First-principles data

Na3LiBe2F8 (C2/c), element: Na by a learned potential, harmonic, on a structure that the potential relaxed and DFT didn't → lowest Γ-point optical phonon frequency from a machine-learned potential (negative if imaginary) 58 cm-1, ω_max(Γ) (MLIP, no LO-TO splitting) 948 cm-1, phonon ω_min over cell-doubling q (ML potential, < 0 if imaginary) 43 cm-1, imaginary soft-mode frequency from an ML potential (most negative value, 0 if none) 0 cm-1, maximum phonon frequency (machine-learning potential) 979 cm-1, ⟨ω_ph⟩ (ML potential) 341 cm-1